Simulation summary

| compound | theory | remark | Allen-Feldman thermal conductivity (100 K) [W/(m K)] | Allen-Feldman thermal conductivity (150 K) [W/(m K)] | Allen-Feldman thermal conductivity (200 K) [W/(m K)] | Allen-Feldman thermal conductivity (250 K) [W/(m K)] | Allen-Feldman thermal conductivity (400 K) [W/(m K)] | Allen-Feldman thermal conductivity (500 K) [W/(m K)] |
|---|---|---|---|---|---|---|---|---|
| melt-quenched amorphous Ta0.64La0.36O2.14 | r²SCAN+rVV10 | a learned potential made the glass; this method failed its lab check; its conductivities tend to be low | 0.362 | 0.472 | 0.551 | 0.608 | 0.702 | 0.732 |
| melt-quenched amorphous silicon yttrium oxynitride (Y/(Si+Y) = 0.09, N/(N+O) = 0.17) | r²SCAN+rVV10 | a learned potential made the glass; this method failed its lab check; its conductivities tend to be low | 0.419 | 0.603 | 0.735 | 0.832 | 1.01 | 1.07 |